First-principles data

[HSE] wurtzite aluminum nitride [No. 186], complex formed by Si incorporated on the Al sublattice and Mg incorporated on the Al sublattice (SiAl–MgAl): net spin moment (charge +1) = 1 μB, net spin moment (charge 0) = 0 μB
[HSE] monoclinic hafnium oxide [No. 14], complex formed by Ta incorporated on the Hf sublattice and Mg incorporated on the Hf sublattice (TaHf–MgHf) (remark: the host may rearrange around Mg_Hf–Ta_Hf(+1)): net spin moment (charge +1) = 0 μB
[HSE] silicon-I, Li at an interstitial site (Li_i): net spin moment (charge +1) = 0 μB
[HSE] Si2N2O [Cmc21], F on O's site next to N on O's site (remark: F_O–N_O(-2) has rearranged away from the named sites): net spin moment (charge -2) = 0 μB
[HSE] diamond-cubic germanium [No. 227], C-vacancy complex (VGe–CGe): net spin moment (charge -2) = 2 μB, net spin moment (charge -3) = 1 μB
[HSE] wurtzite gallium nitride [No. 186], complex formed by Si incorporated on the Ga sublattice and Li incorporated on the Ga sublattice (SiGa–LiGa): net spin moment (charge +1) = 2 μB, net spin moment (charge 0) = 1 μB, net spin moment (charge -1) = 0 μB
[HSE] cubic diamond (carbon), complex formed by interstitial C and substitutional Sn (C_i–Sn_C) (remark: Sn_C–C_i(+1) may not be converged): net spin moment (charge +1) = 1 μB
[HSE] alpha-quartz SiO2 [P3221], As on Si's site next to As on Si's site: net spin moment (charge +2) = 0 μB
[HSE] hafnium silicate (HfSiO4) [No. 141], oxygen–hafnium divacancy (VO–VHf): net spin moment (charge 0) = 0 μB, net spin moment (charge -2) = 0 μB, net spin moment (charge -3) = 1 μB
[HSE] c-indium oxide, complex formed by Mo incorporated on the In sublattice and C incorporated on the O sublattice (MoIn–CO) (remark: C_O–Mo_In(+6) has rearranged away from the named sites; C_O–Mo_In(+6) may not be converged; the host may rearrange around C_O–Mo_In(+6); a level of C_O–Mo_In may be missing): net spin moment (charge +6) = 1 μB
[HSE] α-quartz germanium dioxide, complex formed by Y incorporated on the Ge sublattice and Al incorporated on the Ge sublattice (YGe–AlGe) (remark: Al_Ge–Y_Ge can rearrange into a lower defect; the host may rearrange around Al_Ge–Y_Ge(+2); another spin is within 0.1 eV): net spin moment (charge +2) = 4 μB
[HSE] corundum (alumina), complex formed by Zr incorporated on the Al sublattice and C incorporated on the Al sublattice (ZrAl–CAl) (remark: C_Al–Zr_Al(-2) has rearranged away from the named sites; the host may rearrange around C_Al–Zr_Al(-2)): net spin moment (charge -2) = 0 μB